Calculated properties

Within HSE06, Bi3SbV4O16 (space group P2) is found to have a cell volume (24 atoms) of 322.0 Å³.

Within r2SCAN+rVV10, Tl4ZrO4 (space group C2/m) is found to have a unit cell volume (18 atoms) of 346.0 Å³.

CrCo2Zn (space group #225) was studied in PBEsol, where its volume of the unit cell (16 atoms) equals 175.9 Å³.

YCo3Si2 (space group #191) was studied in PBE, where its cell volume V (6 atoms) equals 81.90 Å³ and its volume per atom equals 13.65 Å³.

rutile-type BeF2 (space group P42/mnm) was studied in PET-MAD-S 1.6 (machine-learned potential), where its volume of the conventional unit cell (Z = 2) equals 44.44 Å³.

La2Ni4GeP3 (space group #99) was studied in r2SCAN, where its cell volume (10 atoms) equals 159.2 Å³.

RuVO4 (space group I41md) was studied in r2SCAN+U, where its unit-cell volume (24 atoms) equals 245.3 Å³ and its volume per atom equals 10.22 Å³.

Within HSE06+D3, Bi2S3 (space group #166) is found to have a unit-cell volume (hexagonal axes) of 371.2 Å³ and a number of atoms in the cell of 15.